{"formula": "ScTiRhIr", "sg": "F-43m", "xc": "DFT (r2SCAN)", "interband ε2 (0.5 eV)": 83, "interband ε2 (0.75 eV)": 41, "interband ε2 (1 eV)": 26, "interband ε2 (1.25 eV)": 22, "interband ε2 (1.5 eV)": 20, "interband ε2 (2 eV)": 14}
{"formula": "CaPd9Sb2", "sg": "P4/mmm", "xc": "DFT (r2SCAN)", "interband ε2 (0.5 eV)": 50, "interband ε2 (0.75 eV)": 55, "interband ε2 (1 eV)": 42, "interband ε2 (1.25 eV)": 40, "interband ε2 (1.5 eV)": 39, "interband ε2 (2 eV)": 25}
{"formula": "B1 lanthanum antimonide", "xc": "r2SCAN+rVV10", "interband ε2 (3 eV)": 11, "interband ε2 (5 eV)": 11}
{"formula": "Zn2GaAl4", "sg": "R-3m", "xc": "DFT (r2SCAN)", "interband ε2 (3 eV)": 7.9, "interband ε2 (5 eV)": 1.3}
{"formula": "SmRh3B", "sg": "Pm-3m", "xc": "DFT (r2SCAN)", "interband ε2 (3 eV)": 15, "interband ε2 (5 eV)": 9.7}
{"formula": "intermetallic Mg3Pt3Ga2", "sg": "P63/mcm, #193", "xc": "DFT (r2SCAN)", "interband ε2 (0.5 eV)": 146, "interband ε2 (0.75 eV)": 75, "interband ε2 (1 eV)": 41, "interband ε2 (1.25 eV)": 41, "interband ε2 (1.5 eV)": 32, "interband ε2 (2 eV)": 12}
{"formula": "strontium lanthanum copper silicide (SrLaCu2Si2)", "sg": "P-3m1, #164", "xc": "DFT (r2SCAN)", "interband ε2 (0.5 eV)": 35, "interband ε2 (0.75 eV)": 39, "interband ε2 (1 eV)": 23, "interband ε2 (1.25 eV)": 22, "interband ε2 (1.5 eV)": 16, "interband ε2 (2 eV)": 13}
{"formula": "intermetallic Ti2VNi", "sg": "P4/mmm, #123", "xc": "DFT (r2SCAN)", "interband ε2 (0.5 eV)": 93, "interband ε2 (0.75 eV)": 42, "interband ε2 (1 eV)": 35, "interband ε2 (1.25 eV)": 34, "interband ε2 (1.5 eV)": 33, "interband ε2 (2 eV)": 18}
{"formula": "Zr8Te2S", "sg": "C2/m, #12", "xc": "DFT (r2SCAN)", "interband ε2 (0.5 eV)": 74, "interband ε2 (0.75 eV)": 46, "interband ε2 (1 eV)": 37, "interband ε2 (1.25 eV)": 31, "interband ε2 (1.5 eV)": 27, "interband ε2 (2 eV)": 20}
{"formula": "Sc3ZrP4", "sg": "Cmmm", "xc": "DFT (r2SCAN)", "interband ε2 (3 eV)": 11, "interband ε2 (5 eV)": 9.9}
{"formula": "intermetallic NiRhIr4", "sg": "P4/mmm, #123", "xc": "DFT (r2SCAN)", "interband ε2 (0.5 eV)": 192, "interband ε2 (0.75 eV)": 115, "interband ε2 (1 eV)": 66, "interband ε2 (1.25 eV)": 51, "interband ε2 (1.5 eV)": 44, "interband ε2 (2 eV)": 35}
{"formula": "strontium platinum boride (SrPt6B4)", "sg": "P-3m1, #164", "xc": "DFT (r2SCAN)", "interband ε2 (3 eV)": 8.0, "interband ε2 (5 eV)": 7.7}